First-principles data

orthorhombic Ge1 Si7 (space group Fmm2) was studied in GFN1-xTB (tight binding), where its conventional cell volume equals 713.4 Å³ and its number of atoms in the cell equals 32.

BaCaPb4 (space group Pnma) was studied in PET-MAD-S 1.6 (machine-learned potential), where its conventional cell volume equals 810.7 Å³ and its number of formula units Z equals 4.